Ni3SiO5 [C2/m] was studied in r2SCAN+U, where its unit cell volume (36 atoms) equals 345.2 Å³. Within MACE-MPA-0 (machine-learned potential), ZrTi3VN5 [I4mm] is found to have a unit cell volume (Z = 2) of 202.2 Å³. Within WC, Cd2TaNbO7 [Cm] is found to have a unit cell volume of 338.2 Å³, a number of atoms in the cell of 22 and a volume per atom of 15.37 Å³. RbLiS [P4/nmm] was studied in r2SCAN meta-GGA, where its unit cell volume (6 atoms) equals 141.5 Å³ and its volume per atom equals 23.58 Å³. Within DFT (PBE), Si2CSn [R3m] is found to have a unit cell volume (hexagonal axes) of 220.6 Å³ and a number of formula units Z of 3. Within DFT (PBE), zinc-blende InP [F-43m] is found to have a unit cell volume (8 atoms) of 210.3 Å³ and a volume per atom of 26.29 Å³. Within HISS, WFe3 [Pm-3m] (remark: doubtful) is found to have a unit cell volume (4 atoms) of 59.32 Å³. TlCdF2Cl [P4mm] was studied in r2SCAN+rVV10, where its unit cell volume (Z = 1) equals 104.0 Å³. RbIF [I4/mmm] was studied in DFT (PBEsol), where its unit cell volume equals 356.1 Å³ and its number of atoms in the cell equals 12. Nowotny–Juza lithium zinc arsenide was studied in PET-OMat-S (machine-learned potential), where its unit cell volume equals 212.1 Å³, its number of formula units Z equals 4 and its volume per atom equals 17.68 Å³. Mg3CdS4 [P-6m2] was studied in SevenNet-l3i5 (machine-learned potential), where its unit cell volume (8 atoms) equals 178.5 Å³ and its volume per atom equals 22.31 Å³. Within PET-OMat-S (machine-learned potential), Ag2AlGaTe4 [P2_1] is found to have a unit cell volume (16 atoms) of 496.6 Å³ and a volume per atom of 31.04 Å³.